DFT results

crystal, space group, method, result, measured
Pd2InBi, "P4/mmm, #123", r²SCAN, ΔE_hull 91 meV atom⁻¹; cohesion energy 3.58 eV atom⁻¹; DOS at the Fermi level 0.39 per eV per atom; γ_bare 3.68 mJ/(mol K²); density 11.41 g/cm^3; formation energy with SOC -0.322 eV atom⁻¹, -
tetragonal tungsten bronze Ba3Nb5O15, -, r²SCAN, ΔE_hull 1 meV atom⁻¹; cohesion energy 6.64 eV atom⁻¹; DOS at the Fermi level 0.11 per eV per atom; γ_bare 6.0 mJ/(mol K²); density 5.82 g/cm^3, -
CoPdAl2, P4/mmm, r²SCAN, ΔE_hull 54 meV atom⁻¹; cohesion energy 4.68 eV atom⁻¹; DOS at the Fermi level 0.24 per eV per atom; γ_bare 2.24 mJ/(mol K²); density 6.99 g/cm^3, -
Cu5Si2S7, "Cc, #9", r²SCAN, ΔE_hull 8 meV atom⁻¹; cohesion energy 4.08 eV atom⁻¹; DOS at the Fermi level 0.53 per eV per atom; γ_bare 17.6 mJ/(mol K²); density 4.07 g/cm^3, Cu5Si2S7 (monoclinic): density = 4.1 g/cm³
Ti3Zn2In, P4/mmm, r²SCAN, ΔE_hull 16 meV atom⁻¹; cohesion energy 3.49 eV atom⁻¹; DOS at the Fermi level 0.40 per eV per atom; γ_bare 5.70 mJ/(mol K²); density 6.46 g/cm^3, -
Pd12AuB4, "Im-3, #204", r²SCAN, ΔE_hull 69 meV atom⁻¹; cohesion energy 4.74 eV atom⁻¹; DOS at the Fermi level 0.40 per eV per atom; γ_bare 16.0 mJ/(mol K²); density 10.69 g/cm^3; formation energy with SOC -0.183 eV atom⁻¹, -
Zr5Sn2C3, "R-3m, #166", r²SCAN, ΔE_hull 0.0 meV atom⁻¹; cohesion energy 6.71 eV atom⁻¹; DOS at the Fermi level 0.27 per eV per atom; γ_bare 6.5 mJ/(mol K²); density 7.09 g/cm^3; formation energy with SOC -0.925 eV atom⁻¹, -
V3Mo3Sb2, "R32, #155", r²SCAN, ΔE_hull 35 meV atom⁻¹; cohesion energy 4.66 eV atom⁻¹; DOS at the Fermi level 0.64 per eV per atom; γ_bare 12.08 mJ/(mol K²); density 9.13 g/cm^3; formation energy with SOC -0.153 eV atom⁻¹, -
Ca2PdPt, "Fm-3m, #225", r²SCAN, ΔE_hull 18 meV atom⁻¹; cohesion energy 4.31 eV atom⁻¹; DOS at the Fermi level 0.21 per eV per atom; γ_bare 2.00 mJ/(mol K²); density 7.54 g/cm^3; formation energy with SOC -0.785 eV atom⁻¹, -
HfV3Ga2N2, "P3m1, #156", r²SCAN, ΔE_hull 106 meV atom⁻¹; cohesion energy 5.35 eV atom⁻¹; DOS at the Fermi level 0.55 per eV per atom; γ_bare 10.32 mJ/(mol K²); density 8.18 g/cm^3; formation energy with SOC -0.898 eV atom⁻¹, -
Ba3CaPd, "Pm-3m, #221", r²SCAN, ΔE_hull 58 meV atom⁻¹; cohesion energy 2.71 eV atom⁻¹; DOS at the Fermi level 0.68 per eV per atom; γ_bare 8.00 mJ/(mol K²); density 3.66 g/cm^3, -
Zn7Al, "Fm-3m, #225", r²SCAN, ΔE_hull 35 meV atom⁻¹; cohesion energy 1.70 eV atom⁻¹; DOS at the Fermi level 0.30 per eV per atom; γ_bare 5.60 mJ/(mol K²); density 6.90 g/cm^3, -
YScAu2, P4/mmm, r²SCAN, ΔE_hull 28 meV atom⁻¹; cohesion energy 4.63 eV atom⁻¹; DOS at the Fermi level 0.60 per eV per atom; γ_bare 5.64 mJ/(mol K²); density 10.37 g/cm^3; formation energy with SOC -0.915 eV atom⁻¹, -
La3Y2Ir2, "C2/m, #12", r²SCAN, ΔE_hull 57 meV atom⁻¹; cohesion energy 5.48 eV atom⁻¹; DOS at the Fermi level 0.83 per eV per atom; γ_bare 13.72 mJ/(mol K²); density 7.94 g/cm^3; formation energy with SOC -0.567 eV atom⁻¹, -
BaSrMgIn, F-43m, r²SCAN, ΔE_hull 57 meV atom⁻¹; cohesion energy 2.29 eV atom⁻¹; DOS at the Fermi level 0.87 per eV per atom; γ_bare 8.24 mJ/(mol K²); density 4.06 g/cm^3, -
Hf4Co7Ge6, "Im-3m, #229", r²SCAN, ΔE_hull 0.0 meV atom⁻¹; cohesion energy 5.32 eV atom⁻¹; DOS at the Fermi level 0.37 per eV per atom; γ_bare 15.0 mJ/(mol K²); density 10.93 g/cm^3; formation energy with SOC -0.505 eV atom⁻¹, -
Ni5Al3Ge2, "Cmcm, #63", r²SCAN, ΔE_hull 39 meV atom⁻¹; cohesion energy 4.65 eV atom⁻¹; DOS at the Fermi level 0.34 per eV per atom; γ_bare 8.1 mJ/(mol K²); density 6.81 g/cm^3, -
La2YPd9, "P4/mmm, #123", r²SCAN, ΔE_hull 1 meV atom⁻¹; cohesion energy 4.91 eV atom⁻¹; DOS at the Fermi level 0.24 per eV per atom; γ_bare 6.7 mJ/(mol K²); density 10.14 g/cm^3, -
Ca6Ga2O, "P2_1/c, #14", r²SCAN, ΔE_hull 63 meV atom⁻¹; cohesion energy 3.27 eV atom⁻¹; DOS at the Fermi level 0.45 per eV per atom; γ_bare 9.54 mJ/(mol K²); density 2.77 g/cm^3, -
NbRhP, "P-62m, #189", r²SCAN, ΔE_hull 26 meV atom⁻¹; cohesion energy 6.03 eV atom⁻¹; DOS at the Fermi level 0.47 per eV per atom; γ_bare 3.30 mJ/(mol K²); density 8.79 g/cm^3, -
YRuAl5, "P4/mmm, #123", r²SCAN, ΔE_hull 52 meV atom⁻¹; cohesion energy 4.61 eV atom⁻¹; DOS at the Fermi level 0.32 per eV per atom; γ_bare 5.25 mJ/(mol K²); density 4.26 g/cm^3, -
Ti2AgGa3, "Imm2, #44", r²SCAN, ΔE_hull 124 meV atom⁻¹; cohesion energy 3.76 eV atom⁻¹; DOS at the Fermi level 0.33 per eV per atom; γ_bare 4.68 mJ/(mol K²); density 7.19 g/cm^3, -
Sr2AgGa, "Amm2, #38", r²SCAN, ΔE_hull 60 meV atom⁻¹; cohesion energy 2.66 eV atom⁻¹; DOS at the Fermi level 0.76 per eV per atom; γ_bare 7.20 mJ/(mol K²); density 4.65 g/cm^3, -
CaScAg4, "Cmmm, #65", r²SCAN, ΔE_hull 69 meV atom⁻¹; cohesion energy 3.15 eV atom⁻¹; DOS at the Fermi level 0.54 per eV per atom; γ_bare 7.56 mJ/(mol K²); density 7.14 g/cm^3, -
Hf2Sb3Te, "Cm, #8", r²SCAN+rVV10, ΔE_hull 26 meV atom⁻¹; cohesion energy 4.65 eV atom⁻¹; DOS at the Fermi level 0.38 per eV per atom; γ_bare 5.46 mJ/(mol K²); density 9.58 g/cm^3; formation energy with SOC -0.601 eV atom⁻¹, -
V6O13 (hexavanadium tridecaoxide), "Fmmm, #69", r²SCAN, ΔE_hull 11 meV atom⁻¹; cohesion energy 6.00 eV atom⁻¹; DOS at the Fermi level 0.28 per eV per atom; γ_bare 12.3 mJ/(mol K²); density 3.97 g/cm^3, "V6O13 (monoclinic, C2/m): density = 3.9 g/cm³"
Ni12CuB5, "Immm, #71", r²SCAN, ΔE_hull 50 meV atom⁻¹; cohesion energy 5.24 eV atom⁻¹; DOS at the Fermi level 0.48 per eV per atom; γ_bare 20.2 mJ/(mol K²); density 8.38 g/cm^3, -
LaPd4Cu, "P-6m2, #187", r²SCAN, ΔE_hull 41 meV atom⁻¹; cohesion energy 4.60 eV atom⁻¹; DOS at the Fermi level 0.45 per eV per atom; γ_bare 6.36 mJ/(mol K²); density 9.70 g/cm^3, -
CuRh2Te4, "Fd-3m, #227", r²SCAN, ΔE_hull 1 meV atom⁻¹; cohesion energy 3.81 eV atom⁻¹; DOS at the Fermi level 0.46 per eV per atom; γ_bare 7.63 mJ/(mol K²); density 7.73 g/cm^3; formation energy with SOC -0.402 eV atom⁻¹, -
CoNb2S4, "Pnnm, #58", r²SCAN, ΔE_hull 0.0 meV atom⁻¹; cohesion energy 5.35 eV atom⁻¹; DOS at the Fermi level 0.19 per eV per atom; γ_bare 3.15 mJ/(mol K²); density 5.30 g/cm^3, -
Nb3Se5, P1, r²SCAN, ΔE_hull 20 meV atom⁻¹; cohesion energy 5.01 eV atom⁻¹; DOS at the Fermi level 0.10 per eV per atom; γ_bare 1.84 mJ/(mol K²); density 6.66 g/cm^3, -
Sc6NiIn2, P-62m, r²SCAN, ΔE_hull 11 meV atom⁻¹; cohesion energy 4.17 eV atom⁻¹; DOS at the Fermi level 0.67 per eV per atom; γ_bare 14.22 mJ/(mol K²); density 4.64 g/cm^3, -